{"formula": "CHf2N2Zr", "sg": "Imm2, No. 44", "xc": "PBE", "volume of the conventional unit cell (Z = 2) [Å³]": 145.6}
{"formula": "CIn6N2", "sg": "P-1, No. 2", "xc": "PBEsol", "unit-cell volume (Z = 1) [Å³]": 153.4}
{"formula": "PZT 50/50", "sg": "P2_1/c, No. 14", "xc": "SevenNet-0+D3(BJ) (machine-learned potential)", "conventional cell volume (20 atoms) [Å³]": 265.4}
{"formula": "Cu2LaLuO2Se2", "sg": "P4mm, No. 99", "xc": "r2SCAN+D4", "conventional cell volume (Z = 1) [Å³]": 134.0, "volume per atom [Å³]": 16.75}